DFT results

At the DFT-r2SCAN level, K2ThO3 in C2/m shows an average volume of potassium atoms by Bader partitioning of 19.9 Å3, an average volume of thorium atoms by Bader partitioning of 18.9 Å3 and an average volume of oxygen atoms by Bader partitioning of 17.6 Å3.
According to r2SCAN+rVV10, Bi₃ScBa₃ in Cmce has a Bi 6p PDOS per atom integrated over occupied states of 4.7 and a centre of gravity of the occupied Bi 6p states with respect to the top of the valence band of -1.15 eV.
According to HSE06+SOC, HgCu₂GeSe₃S in Cm has an intrinsic carrier concentration at room temperature of 3.5e+13 per cm³, an intrinsic carrier concentration at 600 K of 3.8e+16 per cm³ and an intrinsic carrier concentration at 900 K of 5.6e+17 per cm³.
According to DFT-HSE06, V_Zn in ZnBa₂Sb₂ in Ibam has a (0/-1) thermodynamic transition level above the valence band edge of 0.02 eV, a (0/-1) thermodynamic transition level below the conduction band edge of 0.78 eV, a (-1/-2) thermodynamic transition level above the valence band edge of 0.07 eV and a (-1/-2) thermodynamic transition level below the conduction band edge of 0.72 eV.
According to r2SCAN+U, NiCoO2 in P4/mmm has a modulus of rigidity of 93 GPa and a tensile modulus of 241 GPa.
According to r2SCAN+U, MoIn₂NaF₈ in C2/m has an average volume of sodium atoms by Bader partitioning of 8.5 Å3, an average volume of indium atoms by Bader partitioning of 17.7 Å3, an average volume of molybdenum atoms by Bader partitioning of 13.3 Å3 and an average volume of fluorine atoms by Bader partitioning of 16.2 Å3.
According to DFT-PBEsol, CdPt2In in Pmm2 has a lowest optical-branch frequency at the BZ center (negative for an imaginary mode) of 30.61 1/cm.
At the DFT-r2SCAN level, Fe₅HfB₂ in Immm shows a stiffness matrix element C11 of 289 GPa, a stiffness matrix element C12 of 140 GPa, a stiffness matrix element C13 of 195 GPa, a stiffness matrix element C22 of 381 GPa, a stiffness matrix element C23 of 100 GPa and a stiffness matrix element C33 of 325 GPa.
According to DFT-r2SCAN, RhHoGe₂ in Immm has a (ρλ)_max (worst transport axis) of 68.5 ×10⁻¹⁶ Ω m².
According to r2SCAN+rVV10 with HSE06 band edges, O_Sb in Sr₃Ba₃Sb₂N₂ in P6₃/mmc (2a position (0, 0, 0), optimal growth conditions for forming this defect) (remark: further charges may be stable) has a defect formation energy with EF halfway between the VBM and CBM of 2.10 eV.
According to DFT-HSE06, SrCaZnAs2 in Cmc21 (+0.8% biaxial strain in the (100) plane) has a lowest optical-branch frequency at the BZ center (negative for an imaginary mode) of 77.89 1/cm.
At the DFT-HSE06 level, TaCo in Pnma shows an elastic Debye temperature θD of 389.1 K.